alpha-TiNI [Pmmn], Ti vacancy by r²SCAN+rVV10 with HSE06 band edges (remark: further charges may be stable) -> number of unpaired electrons (q = +2) 0.00, number of unpaired electrons (q = -2) 0.00, number of unpaired electrons (q = -3) 1
monoclinic Al2 Ca3 N4 [C2/c, No. 15], N vacancy (VN), site 8f at 0.16 0.07 0.58 by r²SCAN with HSE06 band edges (remark: further charges may be stable) -> number of unpaired electrons (q = +3) 0.00, number of unpaired electrons (q = +2) 1, number of unpaired electrons (q = +1) 0.00
orthorhombic SiAs2, Ge atom occupying an As lattice site (GeAs), site 4h at 0.1 0.61 0.5 by r²SCAN+rVV10 with HSE06 band edges -> number of unpaired electrons (q = 0) 1, number of unpaired electrons (q = -1) 0.00
rhombohedral Ba2 C6 Mg1 N6 O6 [R-3, No. 148], Mg on the Ba site (MgBa) by r²SCAN with HSE06 band edges -> number of unpaired electrons (q = +1) 1, number of unpaired electrons (q = 0) 0.00
monoclinic Al4 Se7 Sn1 [Pc, No. 7], Se on the Sn site (SeSn) by r²SCAN+rVV10 with HSE06 band edges -> number of unpaired electrons (q = +2) 0.00, number of unpaired electrons (q = +1) 1, number of unpaired electrons (q = 0) 0.00, number of unpaired electrons (q = -1) 1, number of unpaired electrons (q = -2) 0.00, number of unpaired electrons (q = -4) 0.00
baddeleyite (ZrO2), Si atom occupying a Zr lattice site (SiZr) by r²SCAN with HSE06 band edges (remark: further charges may be stable) -> number of unpaired electrons (q = +4) 0.00, number of unpaired electrons (q = +3) 1, number of unpaired electrons (q = +2) 0.00, number of unpaired electrons (q = 0) 0.00, number of unpaired electrons (q = -1) 1, number of unpaired electrons (q = -2) 0.00
Al2GeSe [I-42d], Mg on Al's site by r²SCAN with HSE06 band edges -> number of unpaired electrons (q = +1) 0.00, number of unpaired electrons (q = 0) 1, number of unpaired electrons (q = -1) 0.00
orthorhombic Cd4 S1 Se3 [Pmn21, No. 31], Se interstitial (Se_{i}) by r²SCAN+rVV10 with HSE06 band edges -> number of unpaired electrons (q = +2) 0.00, number of unpaired electrons (q = +1) 1, number of unpaired electrons (q = 0) 0.00
orthorhombic Ge1 O1 [Pca21, No. 29], Ni atom occupying a Ge lattice site (NiGe) by r²SCAN+rVV10 with HSE06 band edges -> number of unpaired electrons (q = 0) 2, number of unpaired electrons (q = -1) 1, number of unpaired electrons (q = -2) 0.00
triclinic P4 Pr3 Rb3 S16 [P-1, No. 2], Rb vacancy (VRb), site 2i at 0.11 0.19 0.25 by r²SCAN+rVV10 with HSE06 band edges (remark: further charges may be stable) -> number of unpaired electrons (q = 0) 1, number of unpaired electrons (q = -1) 0.00
triclinic Mo2 Ru1 Se4 [P-1, No. 2], F atom occupying a Se lattice site (FSe), site 2i at 0.28 0.79 0.78 by r²SCAN with HSE06 band edges (remark: further charges may be stable) -> number of unpaired electrons (q = +1) 0.00, number of unpaired electrons (q = 0) 1
delafossite LaCuO2, Cu interstitial (Cu_{i}) by r²SCAN with HSE06 band edges (remark: further charges may be stable) -> number of unpaired electrons (q = +1) 0.00, number of unpaired electrons (q = 0) 1, number of unpaired electrons (q = -1) 0.00